With DFT (r2SCAN), we obtain for Ni5IrGe2 in Pbam an energy above the convex hull of 25 meV per atom, an atomization energy per atom of 4.97 eV atom⁻¹, a density of states at the Fermi energy of 0.56 per eV per atom, a bare electronic specific heat coefficient γ of 10.56 mJ/(mol K²), a crystallographic density Dx of 11.21 g/cm3 and a formation energy per atom including spin-orbit coupling of -0.205 eV atom⁻¹.

With DFT (r2SCAN), we obtain for YSc2ZrS4 in P2/m an energy above the convex hull of 94 meV per atom, an atomization energy per atom of 5.71 eV atom⁻¹, a density of states at the Fermi energy of 0.53 per eV per atom, a bare electronic specific heat coefficient γ of 10.00 mJ/(mol K²) and a crystallographic density Dx of 4.46 g/cm3.